First-principles data

Sc2Ru3Sn (Cmmm) / HSE12s / volume of the unit cell 192.5 Å³ / number of atoms in the cell 12
MoTiS4 (P2/m) / GFN1-xTB (tight binding) (remark: doubtful: it relaxed to a cell whose proportions differ from the given one's by over 8%) / volume of the unit cell (6 atoms) 110.9 Å³ / volume per atom 18.49 Å³